Computed values

| compound | symmetry | method | result |
|---|---|---|---|
| CaY2Se4 | Imma, orthorhombic | DFT (r2SCAN) | unit cell volume (28 atoms) 793.8 Å³ |
| CuIn2Si2N5 | C2, monoclinic | DFT (r2SCAN) | unit-cell volume (20 atoms) 235.4 Å³ |